Within RPBE, europium bismuth tungsten oxide (EuBiW₂O₉) [No. 62] is found to have a total spin moment of 6.02 μB/formula unit.
Be3Mn4Si3O12S [P-43n] was studied in PBEsol (remark: in its own antiferromagnetic order), where its total magnetic moment per formula unit equals 0.00 μB.
Within HSE06, iron oxide (Fe₂O₅) [No. 12] (remark: not the ground state) is found to have a net magnetic moment of 6.91 μB per formula unit.
Within r2SCAN, the Ce-Pd-Ga compound CePdGa₆ [No. 123] is found to have a total magnetic moment of 1.03 μB per formula unit.
Heusler MnCo₂Sn was studied in rSCAN, where its magnetic moment equals 5.17 μB/formula unit.
Within r2SCAN+rVV10, FeScAlCrTe6 [P-1] (remark: the magnetic order is undecided) is found to have a magnetic moment of 3.0 μB per formula unit.
monoclinic CePO₄ was studied in MS2, where its total magnetic moment equals 1.00 μB/formula unit.
the Sc-Fe-Co compound Sc₂FeCo₃ [No. 166] was studied in r2SCAN, where its net moment equals 5.06 μB/formula unit.
Within r2SCAN, KVSe₂O₈ [No. 12] (remark: another spin order may be lower) is found to have a magnetic moment of 2.00 μB/formula unit.
yttrium chromium carbide (Y₂Cr₂C₃) [No. 12] was studied in PBE, where its magnetic moment equals 0.00 μB per formula unit.
C₄H₄N₂O₁₀V₄Zn [No. 63] was studied in r2SCAN+rVV10, where its magnetic moment equals 2.0 μB per formula unit.
sodium gallium oxide (Na₅GaO₄) [No. 115] was studied in r2SCAN, where its total spin moment equals 0.00 μB/formula unit.
the Ta-Nb-Fe-Al compound Ta₂NbFe₄Al [No. 123] was studied in r2SCAN, where its magnetic moment per formula unit equals 0.00 μB.
Within r2SCAN, niobium tantalum cobalt silicide (Nb₃TaCo₄Si₄) [No. 25] (remark: another spin order may be lower) is found to have a magnetic moment of 4.38 μB/formula unit.
Within PBEsol, the Ni-Cu-Au compound Ni₅Cu₂Au₂ [No. 71] (remark: another spin order may be lower) is found to have a total spin moment of 1.74 μB/formula unit.
Within r2SCAN, Zr9C [Cmcm] is found to have a total magnetic moment per formula unit of 0.00 μB.